DFT results

With DFT (PBEsol), we obtain for InNi4 in #71 (no spin) a volume per atom of 12 A^3/atom.
Calculations on interstitial Hg in Hg4BeSe5 in I-4 with HSE06 hybrid DFT (remark: further charges may be stable) yield a (2+/+) level relative to the valence band maximum of 0.62 eV, a (2+/+) level's depth below the conduction band minimum of 0.00 eV, a (+/0) level relative to the valence band maximum of 0.62 eV and a (+/0) level's depth below the conduction band minimum of 0.00 eV.
With r2SCAN0+SOC, we obtain for NaAu3ZrSe2S2 in Cmm2 (on the lattice of NaAg3ZrSe2S2) a calculated band gap of 1.6 eV.
With HSE06 hybrid DFT, we obtain for Ba3Al2ThO8 in #14 a calculated minimum direct energy gap of 5.27 eV.
With r2SCAN+rVV10, we obtain for thallium cadmium triiodide (TlCdI3) in #62 a volume per atom of 36 A^3/atom.
Calculations on La3CuAu2In3 in P-62m with r2SCAN meta-GGA yield a modulus of rigidity of 28.9 GPa, a Young's modulus (Y) of 76.7 GPa, a Poisson's ratio of 0.33, a theoretical density of 9.04 g/cm^3, an incompressibility K of 72.3 GPa and an elastic anisotropy index Aᵁ of 1.5.
Calculations on VCoGe in #194 (-1.6% biaxial strain in the (0001) plane) with rSCAN (remark: doubtful: the average over energy may be far from the value at the Fermi level itself, and can even change the other way) yield an electronic DOS in a window of about ±0.2 eV centered on the Fermi energy of 0.966 states/eV per atom.
With r2SCAN+U, we obtain for CeGd2TaO7 in #63 a Ta quadrupolar coupling constant CQ (absolute value) of 2181 MHz and a highest Ta NQR frequency of 461 MHz.
Calculations on Pu2Br4F in R-3m with r2SCAN+rVV10 yield an absolute value of the spin moment μS at the Pu site (SOC included) of 4.51 μ_B and a total spin moment M_spin with spin–orbit coupling (SOC) of 10.73 μB per formula unit.
With HSE06 hybrid DFT, we obtain for HfAuAl in #187 an electronic DOS in a window of about ±0.2 eV centered on the Fermi energy of 0.364 states/eV per atom, a mean Fermi speed of 6.705 10⁵ m/s, a VRH shear modulus G of 76.02 GPa, a Hill Young's modulus EH of 193.6 GPa, a single-crystal elastic constant C11 of 265.2 GPa and a single-crystal elastic constant C12 of 103.4 GPa.
Calculations on InBi in F-43m with HSE06 hybrid DFT yield a calculated band gap in the presence of spin-orbit coupling of 0.00 eV.
With r2SCAN meta-GGA, we obtain for WFe2B in #63 an elastic constant C11 of 422 GPa, an elastic constant C12 of 184 GPa, an elastic constant C13 of 200 GPa, an elastic constant C22 of 525 GPa, an elastic constant C23 of 126 GPa and an elastic constant C33 of 382 GPa.
With r2SCAN+rVV10, we obtain for C15H12N6O3Zn in #2 an average QTAIM charge of Zn of 1.44 e, an average QTAIM charge of C of 0.53 e, an average QTAIM charge of O of -1.19 e, an average QTAIM charge of N of -1.35 e and an average QTAIM charge of H of 0.19 e.
With r2SCAN+rVV10 shifted to the HSE06 gap, we obtain for BiHgO2Br in #11 a n(0) of 2.27, a high-frequency relative permittivity of 5.17, a n(589 nm) of 2.39, an optical birefringence (λ → ∞) of 0.125, a Δn at 589 nm of 0.119 and an Abbe no. of 13.
With r2SCAN meta-GGA, we obtain for Sc6PSe3S2 in #12 a product of resistivity and electron mean free path along the least favourable axis of 34.8 ×10⁻¹⁶ Ω m².
With HSE06 hybrid DFT, we obtain for ZnFeSnO4 in #74 a calculated band gap of 0.9 eV.
With r2SCAN+rVV10, we obtain for C12H5N5O2S6 in #2 an electron band mass of 6.20 mₑ.
Calculations on the (100) Y3Au2In surface in #123 (3 Y termination above Au2In) with r2SCAN meta-GGA yield a work function Φ of 3.3 eV.
With r2SCAN with HSE06 band edges, we obtain for vanadium replacing Zr in KCuZrS3 in #63 a zero-phonon energy for electron capture at a centre of charge 0 of 0.88 eV, a Franck–Condon relaxation energy on electron trapping by the 0 charge state of 0.49 eV, a mean energy of the phonons coupled to electron capture by a center of charge 0 of 31 meV, a Huang–Rhys factor S (lower bound, electron capture, q = 0) of 15.9 and a classical NMP barrier (e⁻ capture, initial charge state 0) of 0.08 eV.
Calculations on Cu9ZnGa2 in #123 with DFT (PBEsol) yield a volume per atom of 12 A^3/atom.
With r2SCAN+U, we obtain for Zn3CoAl8O16 in #115 a highest spin moment in any atom-centred sphere of 2.50 μ_B.
Calculations on Li2CrInO4 in #12 with evGW@r2SCAN yield a calculated band gap of 4.3 eV.
Calculations on CdC2O4·3H2O in #2 with r2SCAN and r2SCAN+rVV10 yield a highest LO frequency of the IR-active modes of 3674 1/cm.
With r2SCAN meta-GGA, we obtain for Mn2Au6Al in #136 an average QTAIM charge of Mn of 1.06 e, an average QTAIM charge of Au of -0.69 e and an average QTAIM charge of Al of 2.00 e.
Calculations on CdHg3ZnTe5 in #44 (at 2 GPa) with DFT-LDA yield a volume per atom of 31 A^3/atom.
With r2SCAN meta-GGA, we obtain for CaReO4Cl·2H2O in #63 a Fröhlich coupling constant α for electrons of 5.24, a conduction-band polaron binding energy of 249 meV, a conduction-band polaron mass of 8.3 mₑ, a Fröhlich coupling constant α for holes of 16.5 and an average LO phonon energy of 44 meV.
With r2SCAN meta-GGA, we obtain for Ti6Co5Cu in Immm a DOS(EF) of 0.64 per eV per atom.
With r2SCAN+rVV10, we obtain for Cs3AgMg2Br8 in #164 a hull distance of 59 meV atom⁻¹, a cohesive energy of 3.16 eV/atom and a theoretical density of 3.94 g/cm^3.
Calculations on C16H13BrO2 in P21 with r2SCAN+rVV10 shifted to the HSE06 gap yield a refractive index n at 42° from [100] (λ = 589 nm) of 1.67, a refractive index for 589 nm light polarised parallel to the b-axis of 1.85 and a refractive index at 23° from [001] at a wavelength of 589 nm of 2.41.
With r2SCAN+rVV10, we obtain for TlBiTe2 in R-3m a volume per atom of 35 A^3/atom.
With a hydrogen-like model (on r2SCAN's band mass), we obtain for an interstitial Cu atom in InAlO3 in #194 (remark: a hydrogen-like estimate) an EC − ED (HSE06) of 0.04 eV.
Calculations on Ga4PN2Sb in #6 with r2SCAN meta-GGA yield an average distance from the Ga site to its first coordination shell of 2.022 Å.